First-principles data

Ba6SeTe3S2 in C2; PET-MAD-S 1.6 (machine-learned potential); shear modulus (Hill average) 22.09 GPa; Young's modulus (Hill average) 54.97 GPa; Poisson's ratio (Hill average) 0.244; longitudinal speed of sound in a polycrystal 3.675 km/s; transverse speed of sound in a polycrystal 2.139 km/s; elastic Debye temperature 208.9 K
orthorhombic Fe₆Al₃V₂Si in Cmmm; MACE-MPA-0 (machine-learned potential); shear modulus (Hill average) 112.6 GPa; Young's modulus (Hill average) 282.1 GPa; highest zone-centre vibration of the computed cell 335.6 cm⁻¹; energy of mixing from Fe2AlSi and Fe2AlV in the P4/mmm structure -23.98 meV/atom; Poisson's ratio (Hill average) 0.252; longitudinal speed of sound in a polycrystal 7.168 km/s